First-principles data

Calculations on Li2WBr6 (R-3) with r²SCAN+U+rVV10 yield a magnetisation of 0.10 T.

With r²SCAN+U, we obtain for copper(II) hydrogen phosphate (R-3) a magnetisation of 0.047 T.